According to r²SCAN, tetragonal Y2Pt4CuSb3 in P-4m2 has a colour CIELAB (L*) of 72, a colour CIELAB (a*) of -1, a colour CIELAB (b*) of 2 and a colour CIELAB (C*) of 2.
At the r²SCAN level, orthorhombic NbPdPt2 in Pmmn shows a colour CIELAB (L*) of 80, a colour CIELAB (a*) of -1, a colour CIELAB (b*) of 0.00 and a colour CIELAB (C*) of 1.
At the r²SCAN level, orthorhombic Ag5ZnAl2 in Pbam shows a colour CIELAB (L*) of 87, a colour CIELAB (a*) of 0.00, a colour CIELAB (b*) of 1 and a colour CIELAB (C*) of 1.
At the r²SCAN level, cubic Ti2PtAl in F-43m shows a colour CIELAB (L*) of 79, a colour CIELAB (a*) of -2, a colour CIELAB (b*) of -4 and a colour CIELAB (C*) of 5.
According to r²SCAN+rVV10, triclinic HgAsP in P-1 has a colour CIELAB (L*) of 71, a colour CIELAB (a*) of 0.00, a colour CIELAB (b*) of -6 and a colour CIELAB (C*) of 6.
According to r²SCAN, rhombohedral BaY(BO3)2 in R-3 has a colour CIELAB (L*) of 20, a colour CIELAB (a*) of 3, a colour CIELAB (b*) of -12 and a colour CIELAB (C*) of 12.
According to r²SCAN, orthorhombic DyNiGa in Pnma has a colour CIELAB (L*) of 78, a colour CIELAB (a*) of 1, a colour CIELAB (b*) of 7 and a colour CIELAB (C*) of 7.
According to r²SCAN, tetragonal Hf3Ru2 in P4/mmm has a colour CIELAB (L*) of 77, a colour CIELAB (a*) of -2, a colour CIELAB (b*) of 4 and a colour CIELAB (C*) of 5.